First-principles data

r2SCAN+rVV10 run on C₈H₁₂Cl₂CuN₆ in P2₁/c, No. 14 finished: volume = 10.6 Å3/atom
r²SCAN run on Sc2MnRu5Si2 in P4/mbm finished: Sc 3d contribution to N(EF) in states per eV per Sc atom = 0.31, Mn 3d contribution to N(EF) in states per eV per Mn atom = 0.41, Ru 4d contribution to N(EF) in states per eV per Ru atom = 0.86, Si 3p contribution to N(EF) in states per eV per Si atom = 0.15